First-principles data

With GGA-PBE, we obtain for Na2AgInP2 [P-4m2] a volume of the conventional unit cell of 131.0 Å³ and a number of formula units Z of 1. With r2SCAN+rVV10, we obtain for ZnAu2Cl8 [C2/c] a volume of the conventional unit cell of 1085 Å³ and a number of atoms in the cell of 44. With r2SCAN+rVV10, we obtain for orthorhombic BiMg2VO6 [Cmcm] a volume of the conventional unit cell (40 atoms) of 523.2 Å³ and a volume per atom of 13.08 Å³. With r²SCAN, we obtain for monoclinic Ca2C2NCl [P21/m] a volume of the conventional unit cell (Z = 2) of 200.4 Å³. With r²SCAN, we obtain for rhombohedral GaRh3O6 [R3] a volume of the conventional unit cell (hexagonal axes) of 311.4 Å³ and a number of formula units Z of 3. With MS0, we obtain for orthorhombic TiIrAl2 [Cmmm] a volume of the conventional unit cell of 118.9 Å³ and a number of formula units Z of 2. With GGA-PBEsol, we obtain for HfGeO4 [Pmmm] a volume of the conventional unit cell of 132.6 Å³ and a number of atoms in the cell of 12. Calculations on hexagonal Na2FeSc3O7 [P63/mmc] with r2SCAN+U yield a volume of the conventional unit cell (26 atoms) of 301.3 Å³. With optB88-vdW, we obtain for orthorhombic TaW2MoTe8 [Pmm2] a volume of the conventional unit cell (Z = 1) of 331.7 Å³ and a volume per atom of 27.64 Å³. With r2SCAN+U, we obtain for orthorhombic CeScPaO6 [Imm2] a volume of the conventional unit cell (Z = 2) of 223.4 Å³. Calculations on monoclinic NiCuAl4 [C2/m] with GGA-PBEsol yield a volume of the conventional unit cell of 163.9 Å³ and a number of formula units Z of 2. Calculations on trigonal HfSnS2Se2 [P3m1] with PBE+D3(BJ) yield a volume of the conventional unit cell (Z = 1) of 141.0 Å³ and a volume per atom of 23.49 Å³. With rVV10, we obtain for monoclinic HfZr2Se3Te3 [Cm] a volume of the conventional unit cell (18 atoms) of 521.5 Å³. With r2SCAN+rVV10, we obtain for La4AsO2 [P3] a volume of the conventional unit cell of 1819 Å³ and a number of atoms in the cell of 77. Calculations on tetragonal Ti4Ru5Ge [P4/mmm] with r²SCAN yield a volume of the conventional unit cell of 142.2 Å³ and a number of atoms in the cell of 10. Calculations on monoclinic aluminum niobate with GGA-PBEsol yield a volume of the conventional unit cell (24 atoms) of 282.1 Å³.